First-principles data

tetragonal Cd4P2Se in P4_2/nmc, No. 137, gap: HSE06, wavelength: 589, thickness: 500
functional: r²SCAN with independent particles and HSE06's gap, at 589 nm
refractive index at 589 nm: 3.67
birefringence value (Δn) at λ = 589 nm: 0.240